Compound  Symmetry  Method  Result
SrCaCdP2  Cmc21  PET-OMat-S (machine-learned potential)  unit-cell volume 506.9 Å³; number of formula units Z 4
Na2ThF6  P321  PBE0  unit-cell volume 120.3 Å³; number of atoms in the cell 9
hexagonal Ba3MoN3  P6_3/m, #176  r²SCAN  unit-cell volume 344.0 Å³; number of atoms in the cell 14
hexagonal HfZr3AlN3  P-6m2, #187  PET-OMAD-S (machine-learned potential)  unit-cell volume (Z = 2) 220.9 Å³; volume per atom 13.81 Å³
Ta3MoGe2C2  P3m1  HSE06  unit-cell volume (Z = 1) 110.3 Å³
cubic barium hexafluorozirconate  Fm-3m, #225  HSE06  unit-cell volume 783.1 Å³; number of atoms in the cell 32
NaLiBr2  Pmn21  r²SCAN  unit-cell volume 225.0 Å³; number of formula units Z 2; volume per atom 28.13 Å³
tetragonal Ga5P4As  I-4m2, #119  PET-OMAD-S+D3(BJ) (machine-learned potential)  unit-cell volume 400.2 Å³; number of formula units Z 2
monoclinic BaCa3Zn4Sn4  C2/m, #12  PBEsol  unit-cell volume 603.8 Å³; number of formula units Z 2
Ba2MgPoO6  Fm-3m  r²SCAN  unit-cell volume (40 atoms) 570.8 Å³; volume per atom 14.27 Å³
stannite CZGS  -  r²SCANh  unit-cell volume (Z = 2) 296.3 Å³
orthorhombic BaTb2O4  Pnma, #62  r²SCAN  unit-cell volume 441.6 Å³; number of atoms in the cell 28
hexagonal RhCo3  P-6m2, #187  PBEsol  unit-cell volume 45.59 Å³; number of formula units Z 1; volume per atom 11.40 Å³
anosovite-type tantalum(V) nitride  -  HSEsol  unit-cell volume (32 atoms) 401.0 Å³
orthorhombic TlBa2Nb3O10  Amm2, #38  r²SCAN  unit-cell volume 493.4 Å³; number of atoms in the cell 32
S  Pm-3m  MACE-MPA-0 (machine-learned potential)  unit-cell volume 17.30 Å³; number of atoms in the cell 1